Calculated properties

Calculations on Ba2BiFeSe5 (Pnma) with r²SCAN+rVV10 yield a 44 component of the elastic stiffness tensor in Voigt notation of 30.1 GPa, a 55 component of the elastic stiffness tensor in Voigt notation of 16.3 GPa and a 66 component of the elastic stiffness tensor in Voigt notation of 17.2 GPa.
With r²SCAN+rVV10, we obtain for triclinic C9H11BrN2O3 (P-1, triclinic) a 24 component of the elastic stiffness tensor in Voigt notation of -1.3 GPa, a 25 component of the elastic stiffness tensor in Voigt notation of -0.6 GPa, a 26 component of the elastic stiffness tensor in Voigt notation of 1.6 GPa, a 34 component of the elastic stiffness tensor in Voigt notation of -0.8 GPa, a 35 component of the elastic stiffness tensor in Voigt notation of 0.0 GPa and a 36 component of the elastic stiffness tensor in Voigt notation of 1.4 GPa.